DFT results

kagome iron monostannide(0001) surface / r²SCAN / γ_surf 1.02 J m⁻²
Zn₃Hf(100) surface (Cmcm) / r²SCAN / γ_surf 1.44 J m⁻²
Zn16Si7CO32 (Cm), (011) surface / r²SCAN / γ_surf 0.82 J m⁻²
CrScLa₂S₆(10-1) surface (P2₁/c), terminated by S over S and S / r²SCAN / γ_surf 0.79 J m⁻²
Zr₃MgN₄(100) surface (I4/mmm), terminated by Zr3MgN4 over Zr3MgN4 / r²SCAN / γ_surf 1.54 J m⁻²
MgLi₆I₈(110) surface (Fm-3m) / r²SCAN / γ_surf 0.18 J m⁻²
GaLa₃N(110) surface (Pm-3m) / r²SCAN / γ_surf 0.91 J m⁻²
TiMnSb₂O₈(010) surface (Cmmm), terminated by 2 O over MnTiSb₂O₄ / r2SCAN+U / γ_surf 0.62 J m⁻²
Gd2ZrO5 (C2/c), (310) surface / r²SCAN / γ_surf 0.82 J m⁻²
SrTi2O5 (C2), (001) surface / r²SCAN / γ_surf 0.83 J m⁻²
massicot (lead(II) oxide), (100)-oriented surface, terminated by Pb over O / r2SCAN+rVV10 / γ_surf 0.19 J m⁻²
Al2(SeO3)3 (P63/m), (10-10) surface, ending in O over Se and 2 O / r²SCAN / γ_surf 0.51 J m⁻²
Mg₂Ge₂As₃P(101) surface (C2) / r²SCAN / γ_surf 0.73 J m⁻²
Tm4PtGe3 (Pmm2), (110) surface / r²SCAN / γ_surf 1.11 J m⁻²
SbTeI (antimony telluroiodide) (C2/m), (10-1)-oriented surface / r2SCAN+D4 / γ_surf 0.18 J m⁻²
Zr4NiCu (I422), (110) surface, no spin / r²SCAN / γ_surf 1.94 J m⁻²
scheelite-type LuVO4 (I41/a), (123) surface / r²SCAN / γ_surf 1.10 J m⁻²
VKCl₆(110) surface (F-43m), 17.0-Å-thick slab / r²SCAN / γ_surf 0.06 J m⁻²
Al₉Mn₃Ca(021) surface (C2/m) / r²SCAN / γ_surf 1.23 J m⁻²
Sc3RuPt2 (P-3m1), (10-10) surface, 7.9 Å film / r2SCAN+SOC (remark: doubtful: it includes the strain energy of another functional's geometry) / γ_surf 1.73 J m⁻²
MoVAs₄(010) surface (Cm), 6.5-Å-thick slab / HSE (remark: doubtful: it includes the strain energy of another functional's geometry) / γ_surf 1.55 J m⁻²
Hf2TiN (C2221), (131) surface / r²SCAN / γ_surf 2.17 J m⁻²
CaCuP2 (Cmcm), (001) surface, 12.8 Å film / r²SCAN (remark: doubtful: the cells may differ in a second way, such as a distortion that only some of them made, so their differences needn't come from the stated change) / γ_surf 0.40 J m⁻²
SnHfBa₃Se₄S₃(20-21) surface (P6₃) / r2SCAN+rVV10 / γ_surf 0.60 J m⁻²